DFT results

r2SCAN run on tetragonal CoRu4Zr5 (P4/mmm) finished: ΔEf = -0.63 eV atom⁻¹
r2SCAN run on MoFe3Au3ZnSn (Immm) finished: ΔEf = -0.02 eV atom⁻¹
r2SCAN run on Ca2Au4Ga3Bi (P-4m2) finished: ΔEf = -0.52 eV atom⁻¹
r2SCAN run on rhombohedral BiBr6Li2Na (R-3) finished: ΔEf = -1.50 eV atom⁻¹
PBEsol run on hexagonal Ni7Pb (P-6m2) finished: ΔEf = 0.14 eV atom⁻¹
PBEsol run on tetragonal AuCuRh2Ta2 (P4mm), 2/2 superlattice finished: ΔEf = -0.32 eV atom⁻¹
PBE+D3 run on L10 IrNb finished: ΔEf = -0.54 eV atom⁻¹
r2SCAN run on SrNi2Sn2 (P4/nmm) finished: ΔEf = -0.40 eV atom⁻¹
r2SCAN run on SnVS2 (R-3m) finished: ΔEf = -0.82 eV atom⁻¹
rMS-RPBEl run on cubic Co4NbSc (F-43m) finished: ΔEf = -0.16 eV atom⁻¹
PET-MAD-S 1.6 (machine-learned potential) run on rhombohedral CsF6I (R-3) finished: ΔEf = -2.08 eV atom⁻¹
r2SCAN+rVV10 run on rhombohedral B6O12Pu (R-3) finished: ΔEf = -2.47 eV atom⁻¹
r2SCAN run on tetragonal GaNaS4Sn (I-4) finished: ΔEf = -0.86 eV atom⁻¹
r2SCAN run on monoclinic HfN6Sc2Ti3 (C2/m) finished: ΔEf = -2.02 eV atom⁻¹
r2SCAN run on orthorhombic FeGa2V3 (Cmmm) finished: ΔEf = -0.20 eV atom⁻¹
r2SCAN run on tetragonal AgFe4Pt5 (P4/mmm) finished: ΔEf = -0.29 eV atom⁻¹
r2SCAN run on In2Ga2As3Sb (Cm) finished: ΔEf = -0.30 eV atom⁻¹
LDA run on trigonal Cd3MgSeTe3 (P3m1) finished: ΔEf = -0.42 eV atom⁻¹
r2SCAN+rVV10 run on orthorhombic Ba4RhRu3Sb4Sc8 (Cmmm) finished: ΔEf = -0.95 eV atom⁻¹
r2SCAN+rVV10 run on monoclinic In3Sm2TbTe6 (C2/m) finished: ΔEf = -1.15 eV atom⁻¹
r2SCAN run on triclinic Ba2LuO5Y (P1) finished: ΔEf = -3.37 eV atom⁻¹
r2SCAN+rVV10 run on triclinic C19H21NO3 (P1) finished: ΔEf = -0.17 eV atom⁻¹
HSE06 run on orthorhombic Au3BMg (Amm2) finished: ΔEf = 0.13 eV atom⁻¹
PBEsol run on Ca2MgS3 (P-3m1) finished: ΔEf = -1.95 eV atom⁻¹